With r²SCAN shifted to the HSE06 gap, we obtain for NaMnSb (No. 129) a calculated onset above band gap of 0.41 eV, an onset of direct absorption at 10 per μm of 2.16 eV, a direct absorption at 589 nm of 9.4 per μm and an efficiency of an ideal solar cell 0.5 μm thick by direct absorption of 19.9 %.
Calculations on Sc2NpPuO8 (No. 65) with r²SCAN shifted to the HSE06 gap yield a calculated onset above band gap of 0.23 eV, an onset of direct absorption at 10 per μm of 3.15 eV, a direct absorption at 589 nm of 0.00 per μm and an efficiency of an ideal solar cell 0.5 μm thick by direct absorption of 4.6 %.
Calculations on SrIrTeO6 (No. 149) with r²SCAN shifted to the HSE06 gap yield a calculated onset above band gap of 0.04 eV, an onset of direct absorption at 10 per μm of 1.86 eV, a direct absorption at 589 nm of 19 per μm and an efficiency of an ideal solar cell 0.5 μm thick by direct absorption of 22.1 %.
Calculations on BaPb3Te4 (Cmmm) with r²SCAN shifted to the HSE06 gap with spin–orbit coupling yield a calculated onset above band gap of 0.19 eV, an onset of direct absorption at 10 per μm of 1.28 eV, a direct absorption at 589 nm of 65 per μm and an efficiency of an ideal solar cell 0.5 μm thick by direct absorption of 12.7 %.
With r²SCAN+rVV10 shifted to the HSE06 gap, we obtain for CsCdPdBr6 (No. 5) a calculated onset above band gap of 0.09 eV, an onset of direct absorption at 10 per μm of 2.53 eV, a direct absorption at 589 nm of 0.00 per μm and an efficiency of an ideal solar cell 0.5 μm thick by direct absorption of 13.9 %.
Calculations on MnMo2F12 (No. 2) with r²SCAN+U+rVV10 shifted to the HSE06 gap yield a calculated onset above band gap of 0.01 eV, an onset of direct absorption at 10 per μm of 2.94 eV, a direct absorption at 589 nm of 0.00 per μm and an efficiency of an ideal solar cell 0.5 μm thick by direct absorption of 12.3 %.
With r²SCAN+rVV10 shifted to the HSE06 gap, we obtain for PrSm3S6 (No. 11) (remark: 4f levels left out) a calculated onset above band gap of 0.61 eV, an onset of direct absorption at 10 per μm of 3.63 eV, a direct absorption at 589 nm of 0.052 per μm and an efficiency of an ideal solar cell 0.5 μm thick by direct absorption of 10.9 %.
Calculations on Sr5As4 (No. 64) with r²SCAN+rVV10 shifted to the HSE06 gap yield a calculated onset above band gap of 0.44 eV, an onset of direct absorption at 10 per μm of 2.70 eV, a direct absorption at 589 nm of 5.3 per μm and an efficiency of an ideal solar cell 0.5 μm thick by direct absorption of 20.2 %.
Calculations on AgHgGaBr4 (I-4) with r²SCAN+rVV10 shifted to the HSE06 gap yield a calculated onset above band gap of 0.55 eV, an onset of direct absorption at 10 per μm of 3.38 eV, a direct absorption at 589 nm of 0.00 per μm and an efficiency of an ideal solar cell 0.5 μm thick by direct absorption of 4.3 %.
Calculations on tantalum diselenide (No. 6) with r²SCAN+rVV10 shifted to the HSE06 gap yield a calculated onset above band gap of 0.10 eV, an onset of direct absorption at 10 per μm of 0.68 eV, a direct absorption at 589 nm of 11 per μm and an efficiency of an ideal solar cell 0.5 μm thick by direct absorption of 13.4 %.
With r²SCAN+rVV10 shifted to the HSE06 gap, we obtain for Rb3KCu2P2 (No. 6) a calculated onset above band gap of 0.41 eV, an onset of direct absorption at 10 per μm of 2.62 eV, a direct absorption at 589 nm of 0.59 per μm and an efficiency of an ideal solar cell 0.5 μm thick by direct absorption of 17.9 %.
With r²SCAN+rVV10 shifted to the HSE06 gap, we obtain for CsAs2Se3 (No. 62) a calculated onset above band gap of 0.18 eV, an onset of direct absorption at 10 per μm of 2.47 eV, a direct absorption at 589 nm of 0.00 per μm and an efficiency of an ideal solar cell 0.5 μm thick by direct absorption of 15.8 %.